r²SCAN run on TaNbGaC (P6̄m2, No. 187) finished: product of resistivity and electron mean free path along the least favourable axis = 32.2 ×10⁻¹⁶ Ω m²